Calculated properties

We ran r2SCAN meta-GGA on CsCl-type CoSi (Pm-3m) and found that its formation energy is -0.3 eV per atom. As measured, CoSi (FeSi type, P213) has a formation enthalpy of -24 kcal/mol.
When Hf3IrAu2Al3 (P-62m) is calculated with MS0, the formation energy is -0.9 eV per atom.
We ran r²SCAN+rVV10 on BaSb (#61) and found that its formation energy is -1.2 eV per atom.
We ran r2SCAN meta-GGA on Ba3Sr8Ca (P-31m) and found that its formation energy is 0.0 eV per atom.
We ran r2SCAN meta-GGA on La12ZnSn3 (P4/mmm) and found that its formation energy is -0.4 eV per atom.
When Zr₅Sn₂Si (#140) is calculated with r2SCAN meta-GGA, the formation energy is -0.7 eV per atom.
When Ca₈CuAg₂ (#8) is calculated with r2SCAN meta-GGA, the formation energy is -0.1 eV per atom.
We ran r2SCAN meta-GGA on Ba₂PdAuIn₄ (#38) and found that its formation energy is -0.7 eV per atom.
We ran DFT-LDA on gallium monophosphide (#194) and found that its formation energy is 0.0 eV per atom. Experimentally, GaP (cubic, F-43m) has a formation enthalpy of -102 kJ/mol, or -0.529 eV/atom.
When NbW3VC5 (P3m1) is calculated with HSE06 hybrid DFT (remark: doubtful: it includes the strain energy of another functional's geometry), the formation energy is -0.2 eV per atom.
When Ca2AlBiO6 (I4/m) is calculated with r2SCAN meta-GGA, the formation energy is -2.5 eV per atom.
We ran DFT-LDA on CsNaTlBi (#160) and found that its formation energy is -0.4 eV per atom.